DFT results

orthorhombic Al2 Ba1 Se2 Te2 [Cccm] by PET-OMAD-S (machine-learned potential) => E_form -1.05 eV/atom
orthorhombic Ag1 Se4 Sn3 [Cmmm] by r2SCAN+rVV10 => E_form -0.38 eV/atom
orthorhombic ordered ZrW0.25Mo0.75BN [Pmm2] by r²SCAN => E_form -1.25 eV/atom
tetragonal Cu4 Pt5 W1 [P4/mmm] by r²SCAN => E_form -0.20 eV/atom